| Formula | Symmetry | Functional | Quadrupole coupling size (K) [MHz] | Highest NQR line (K) [MHz] | Field gradient Vzz (Co) [×10²¹ V/m²] | Field gradient's asymmetry (Co) | Quadrupole coupling size (Co) [MHz] | Highest NQR line (Co) [MHz] |
|---|---|---|---|---|---|---|---|---|
| RbKCoBr4 | P21/m | r²SCAN+U+rVV10 | 1.49 | 0.783 | 0.95 | 0.34 | 9.64 | 2.04 |